Calculated properties

AM05 gives HgIn2Te4 (I-42m) a unit-cell volume (14 atoms) of 492.9 Å³ and a volume per atom of 35.21 Å³.

r²SCAN+rVV10 gives C9H10Br3NO (P-1) a unit-cell volume (48 atoms) of 518.9 Å³ and a volume per atom of 10.81 Å³.

HSE06 predicts that ordered Ba<sub>0.5</sub>Ca<sub>0.5</sub>S (R-3m, rhombohedral) has a unit-cell volume (hexagonal axes) of 333.2 Å³, a number of atoms in the cell of 12 and a volume per atom of 27.77 Å³.

PBEsol predicts that pyrite-type CdO<sub>2</sub> has a unit-cell volume of 148.8 Å³ and a number of formula units Z of 4.

r2SCAN gives Ta5Cr4Mn (P4/mmm) a unit-cell volume of 146.9 Å³ and a number of atoms in the cell of 10.

PET-MAD-S 1.6 (machine-learned potential) gives ZnSiN2 (P3m1) a unit-cell volume (Z = 1) of 41.74 Å³.

PBE predicts that N<sub>2</sub>TaV (Imm2, orthorhombic) has a unit-cell volume (Z = 2) of 78.80 Å³.

PET-OMat-S (machine-learned potential) predicts that BaCaCuGe<sub>3</sub>Zn<sub>4</sub> (P-4m2, tetragonal) has a unit-cell volume of 409.2 Å³, a number of atoms in the cell of 20 and a volume per atom of 20.46 Å³.

r2SCAN predicts that WTeO6 (P6/mmm) has a unit-cell volume (Z = 3) of 350.8 Å³.

r2SCAN predicts that C<sub>2</sub>MgO<sub>6</sub>Ra (R-3m, rhombohedral) has a unit-cell volume (hexagonal axes, Z = 3) of 377.1 Å³ and a volume per atom of 12.57 Å³.

HSE06+D3 predicts that AlCd<sub>2</sub>CuTe<sub>4</sub> (Pmn2<sub>1</sub>, orthorhombic) has a unit-cell volume (Z = 2) of 474.9 Å³ and a volume per atom of 29.68 Å³.

BEEF-vdW gives TaIrPtNi (I-4m2) a unit-cell volume of 118.1 Å³ and a number of formula units Z of 2.

PET-OMAD-S (machine-learned potential) predicts that CaSn<sub>2</sub>SrTe<sub>4</sub> (P2/m, monoclinic) has a unit-cell volume of 262.6 Å³, a number of atoms in the cell of 8 and a volume per atom of 32.83 Å³.

LDA gives BaSrHg2P2 (P-3m1) a unit-cell volume (6 atoms) of 151.5 Å³.

LDA gives CuP<sub>2</sub>Y (I-4m2, tetragonal) a unit-cell volume of 133.3 Å³ and a number of atoms in the cell of 8.

PBE gives MgMn<sub>6</sub>P<sub>4</sub> (Amm2, orthorhombic) a unit-cell volume (22 atoms) of 270.4 Å³.

rVV10+SOC predicts that cubic Laves phase HfMo<sub>2</sub> has a unit-cell volume of 441.2 Å³ and a number of atoms in the cell of 24.

PBEsol predicts that Sn3GeSi2N8 (Pm) has a unit-cell volume of 187.7 Å³ and a number of atoms in the cell of 14.

HSE06 gives Sc4Zr3O12 (R3) a unit-cell volume (hexagonal axes, Z = 3) of 659.5 Å³.

r2SCAN gives MgO<sub>6</sub>V<sub>2</sub> (C2/c, monoclinic) a unit-cell volume of 485.6 Å³, a number of formula units Z of 4 and a volume per atom of 13.49 Å³.

LDA predicts that Ga<sub>4</sub>N<sub>3</sub>P (P-43m, cubic) has a unit-cell volume (8 atoms) of 103.7 Å³.

MACE-MPA-0 (machine-learned potential) predicts that ordered Hf<sub>0.4</sub>Zr<sub>0.6</sub>N (I4/mmm, tetragonal) has a unit-cell volume of 240.2 Å³ and a number of atoms in the cell of 20.

PBEsol predicts that Pb<sub>5</sub>S<sub>8</sub>Zn<sub>3</sub> (Pm, monoclinic) has a unit-cell volume of 413.7 Å³, a number of formula units Z of 1 and a volume per atom of 25.86 Å³.

r2SCAN predicts that K<sub>6</sub>O (I4/mmm, tetragonal) has a unit-cell volume of 759.8 Å³, a number of atoms in the cell of 14 and a volume per atom of 54.27 Å³.

PBE predicts that NiO<sub>8</sub>Re<sub>2</sub> (P-3, trigonal) has a unit-cell volume of 190.2 Å³ and a number of atoms in the cell of 11.

MACE-MPA-0+D3(BJ) (machine-learned potential) gives Ag<sub>2</sub>Cl<sub>3</sub>Li (Cmmm, orthorhombic) a unit-cell volume (Z = 4) of 481.1 Å³.

r2SCAN predicts that C<sub>5</sub>Hf<sub>2</sub>Ta<sub>3</sub> (R-3m, rhombohedral) has a unit-cell volume (hexagonal axes, Z = 3) of 348.1 Å³ and a volume per atom of 11.60 Å³.

MACE-MPA-0 (machine-learned potential) gives CsZnBAs2O8 (P-1) a unit-cell volume (Z = 2) of 429.8 Å³.

r²SCAN+rVV10 predicts that AlBN<sub>2</sub> (P-6m2, hexagonal) (remark: doubtful: two programs disagree under rev-vdW-DF2) has a unit-cell volume (4 atoms) of 48.87 Å³.

SOGGA gives CoP<sub>2</sub>W (P6<sub>3</sub>/mmc, hexagonal) a unit-cell volume (Z = 2) of 101.8 Å³ and a volume per atom of 12.73 Å³.

TM gives LiScTe<sub>2</sub> (P3m1, trigonal) a unit-cell volume of 110.4 Å³, a number of atoms in the cell of 4 and a volume per atom of 27.60 Å³.

rVV10 predicts that ClGa<sub>2</sub>N (P-6m2, hexagonal) has a unit-cell volume of 164.8 Å³ and a number of formula units Z of 2.